{"compound": "UCr2Li3Te6", "space_group": "C2/m, No. 12", "method": "HSE06", "theoretical band gap in one spin channel [eV]": 1.98}
{"compound": "PaTl3F8(111)", "space_group": "Pm-3m, No. 221", "method": "r2SCAN", "surface energy per unit area [J m-2]": 0.14}